{"compound": "copper", "space_group": "Fm-3m", "method": "GFN1-xTB (tight binding)", "unit cell volume (4 atoms) [Å³]": 55.90}
{"compound": "CoSn4 intermetallic", "space_group": "Ccce", "method": "r2SCAN meta-GGA", "cell volume V [Å³]": 447.4, "number of formula units Z": 4, "volume per atom [Å³]": 22.37}
{"compound": "tungsten sulfide selenide", "space_group": "P-3m1", "method": "r2SCAN+rVV10", "volume of the unit cell (6 atoms) [Å³]": 116.2, "volume per atom [Å³]": 19.36}
{"compound": "Na3Ag3As2 (sodium silver arsenide)", "space_group": "R-3m", "method": "r2SCAN meta-GGA", "cell volume (hexagonal axes, 24 atoms) [Å³]": 556.6}
{"compound": "Sn4Ni3Co3TeS3", "space_group": "Cm", "method": "r2SCAN meta-GGA", "unit cell volume [Å³]": 461.9, "number of formula units Z": 2}
{"compound": "rock-salt lanthanum monotelluride", "method": "DFT (PBEsol)", "unit cell volume [Å³]": 260.9, "number of formula units Z": 4}
{"compound": "W2Cr5N7 (tungsten chromium nitride)", "space_group": "P-6m2", "method": "PET-OMat-S (machine-learned potential)", "unit-cell volume [Å³]": 124.1, "number of atoms in the cell": 14}
{"compound": "RbCl2 (rubidium chloride)", "space_group": "I4/mmm", "method": "r2SCAN+D4", "volume of the conventional unit cell [Å³]": 412.3, "number of atoms in the cell": 12}